Simulation summary

According to revPBE, cubic CsSnCl3 (space group Pm-3m) has a unit cell volume of 187.9 Å³, a number of formula units Z of 1 and a volume per atom of 37.58 Å³.
According to r2SCAN, Y2Rh3Ir2B4 (space group Fmmm, No. 69) has a unit-cell volume (44 atoms) of 597.5 Å³ and a volume per atom of 13.58 Å³.
At the PBEsol level, CuAu-ordered Ga2AsP (space group P-4m2) shows a cell volume of 85.32 Å³ and a number of atoms in the cell of 4.
At the r2SCAN level, Ra3SrSi2O8 (space group P-3m1) shows a volume of the unit cell of 235.3 Å³, a number of formula units Z of 1 and a volume per atom of 16.81 Å³.
At the r2SCAN level, NiPd3 (space group Pnnm) shows a unit cell volume (Z = 2) of 113.2 Å³ and a volume per atom of 14.15 Å³.
At the SevenNet-0 (machine-learned potential) level, Ta5Mo (space group Cmmm, No. 65) shows a cell volume (12 atoms) of 213.6 Å³.
According to r2SCAN, Sc2BiTe (space group P6_3/mmc, No. 194) has a volume of the unit cell of 211.4 Å³ and a number of formula units Z of 2.
At the MACE-MPA-0 (machine-learned potential) level, YAuO3 (space group R32) shows a conventional cell volume (hexagonal axes, 30 atoms) of 432.0 Å³.
According to SCAN+rVV10, Ca2Ir2Ag (space group Immm, No. 71) has a volume of the unit cell of 208.1 Å³ and a number of atoms in the cell of 10.
According to vdW-DF-cx, defect chalcopyrite HgIn2Te4 (space group I-4, No. 82) has a volume of the unit cell of 484.8 Å³ and a number of atoms in the cell of 14.
At the PBEsol level, NiAuAg2In2 (space group P3m1) shows a unit cell volume (6 atoms) of 102.1 Å³.
According to PBEsol, KC (space group Immm, No. 71) has a unit cell volume (8 atoms) of 201.4 Å³.
At the r2SCAN level, CsKH6PbO6 (space group R3, No. 146) shows a unit cell volume (hexagonal axes, Z = 3) of 541.7 Å³.
At the PBEsol level, NbRu5Al4 (space group P4/mmm, No. 123) shows a cell volume V (Z = 1) of 137.4 Å³.
According to PBE, Ti2CoAuP2 (space group Pmn2_1, No. 31) has a volume of the unit cell (12 atoms) of 171.0 Å³.
According to r2SCAN, GaTaO4 (gallium orthotantalate) (space group Pc, No. 7) has a unit cell volume of 122.5 Å³ and a number of formula units Z of 2.
According to LDA, InAl2BP4 (space group P3m1, No. 156) has a unit cell volume (Z = 1) of 151.6 Å³.
At the HSE06 level, Nb2V3Tl (space group Amm2) shows a volume of the unit cell of 195.5 Å³ and a number of formula units Z of 2.
At the r2SCAN level, AgHg2GaSe4 (space group I-42m, No. 121) shows a volume of the conventional unit cell (16 atoms) of 434.6 Å³ and a volume per atom of 27.16 Å³.
According to rev-vdW-DF2, SnZrWTe6 (space group P3m1, No. 156) has a volume of the unit cell (9 atoms) of 260.6 Å³.
According to r²SCAN+rVV10, K2ZnTe2 (space group Ibam, No. 72) has a unit-cell volume (Z = 4) of 694.4 Å³ and a volume per atom of 34.72 Å³.
According to MACE-MPA-0 (machine-learned potential), orthorhombic lanthanum indium oxide has a unit-cell volume of 288.1 Å³, a number of atoms in the cell of 20 and a volume per atom of 14.40 Å³.
According to PET-MAD-S 1.6 (machine-learned potential), Ca2SO (space group P4/mmm, No. 123) has a cell volume V (Z = 1) of 75.97 Å³.
According to LDA, L12 Pt3Pb (space group Pm-3m) has a unit-cell volume (Z = 1) of 65.91 Å³.
At the PBEsol level, Zn4OSe3 (space group R3m) shows a conventional cell volume (hexagonal axes, 24 atoms) of 469.3 Å³ and a volume per atom of 19.55 Å³.
At the LDA level, In4P2AsSb (space group P-42m, No. 111) shows a cell volume (8 atoms) of 218.2 Å³.
At the r²SCAN+U level, K2Ni(CO3)(PO4) (space group P2_1/m, No. 11) shows a cell volume of 347.8 Å³ and a number of atoms in the cell of 24.
At the PET-OMAD-S (machine-learned potential) level, NiRu2Al3 (space group P-3m1, No. 164) shows a conventional cell volume (Z = 1) of 75.72 Å³.
At the PBE level, LiSc2Ag (space group Fm-3m, No. 225) shows a cell volume V of 323.8 Å³ and a number of formula units Z of 4.
At the vdW-DF3-opt1 level, CaAuZn2Ga (space group Fmm2, No. 42) shows a conventional cell volume (Z = 4) of 381.1 Å³.
At the r2SCAN level, Ni2CoIn2 (space group P-3m1, No. 164) shows a unit cell volume of 79.29 Å³ and a number of formula units Z of 1.
According to LDA, TiBi4 (space group Ibam, No. 72) has a unit cell volume of 548.3 Å³ and a number of formula units Z of 4.